Q: What does r2SCAN0 give for Au2ZnSnSe3S (Cm)?
A: The volume per atom is 24.9 Å3/atom.

Q: What does DFT-r2SCAN give for KPdSn (C2/m)?
A: The ΔH_f is -0.44 eV per atom.

Q: What does PET-OMat-S (machine-learned potential) give for tetragonal BaAg2P2 (I4/mmm, No. 139)?
A: The min. optical phonon freq. at Γ (imag. as negative) is 13.17 cm^-1.

Task: estimate the DFT-r2SCAN result for Ti2Ru3As2 (R3m).
Answer: energy spacing of the two uppermost valence bands 0.00 eV